Calculated properties

Be2GeSiAs4 (space group I-4, no. 82), p-type conduction by r²SCAN + SOC (remark: The undoped crystal's own electrons and holes change the coefficient by 10 μV/K or more up to 10¹⁸ per cm³ at 900 K, and the second set's often at heavier doping and lower temperature too. Those values hang on the gap, and on giving electrons and holes the same relaxation time. r2SCAN usually makes a gap too narrow. HSE06 gives these bands a gap of 1.15 eV) => peak τ-scaled power factor σS²/τ at 300 K 8.5 ×10¹⁰ W/(m K² s), peak τ-scaled power factor σS²/τ at 600 K 31 ×10¹⁰ W/(m K² s), peak τ-scaled power factor σS²/τ at 900 K 61 ×10¹⁰ W/(m K² s)
LaAgSb2O5 (space group P-1) by r²SCAN+rVV10 => volume per atom 19.1 A^3/atom
CsBi2F7 (cesium bismuth fluoride) (space group Cmmm, no. 65), at 7.5 GPa by r2SCAN => volume per atom 17.5 A^3/atom
Ba2Pt3SnO12 (space group Cm) by r2SCAN => DOS(EF) (with SOC) 0.35 per eV per atom
CeAgGe (space group P63mc), at 300 K by r2SCAN => phonon frequency at 50% of cumulative κ_lat (grain size 100 nm) 55 1/cm, phonon frequency at 90% of cumulative κ_lat (grain size 100 nm) 108 1/cm
Cd7Sn (space group Fm-3m), on the lattice of Ag7Sn by HSE12 => N(E) within ~0.2 eV of EF 0.268 states/eV per atom
ordered Sn0.6Ge0.4 (space group Imm2, no. 44) by r2SCAN (remark: without LO-TO splitting) => highest optical phonon frequency at Γ 234 1/cm
Ba2PuO3N (space group Immm) by r2SCAN => principal component of the electric field gradient at the barium site -10.2 ×10²¹ V/m², EFG asymmetry (Ba) 0.53, magnitude of CQ(Ba) 58.0 MHz, highest Ba NQR frequency 30.3 MHz, principal component of the electric field gradient at the nitrogen site 2.43 ×10²¹ V/m², EFG asymmetry (N) 0.62